r²SCAN predicts that MnAg2Au in Pmm2 has an E_above_hull of 82 meV/atom, an E_coh of 3.19 eV per atom, a D(EF) of 0.34 per eV per atom, a bare Sommerfeld coefficient of 3.24 mJ/(mol K²), a ρ of 11.41 g/cc and a formation energy with SOC of -0.095 eV per atom.

PBEsol gives zirconium silicate (ZrSiO4) in I4_1/amd a mean linear thermal expansivity at 300 K of 2.745 ppm/°C, a mean Gruneisen parameter ⟨γ⟩ (300 K) of 0.702, a Cp (300 K) of 100.98 J/(mol K) and a 298.15 K entropy of 86.40 J/(mol K). In experiments on it, the linear thermal expansion coefficient is 3.79 10⁻⁶/K (zircon, 298 to 773 K), the Grüneisen parameter is 1.071 (zircon, 298 K), the heat capacity is 98.4 J/(mol K) (zircon, 298 K) and the standard entropy is 20.2 cal/(mol K) (zircon, 298 K).

r²SCAN predicts that Mg4RhPd in P4/mmm has an E_above_hull of 8 meV/atom, an E_coh of 3.20 eV per atom, a D(EF) of 0.32 per eV per atom, a bare Sommerfeld coefficient of 4.50 mJ/(mol K²) and a ρ of 4.89 g/cc.

PBEsol+DMFT gives TiTa2W3 in P4/mmm a Sommerfeld coefficient of 15.378 mJ/(mol K²).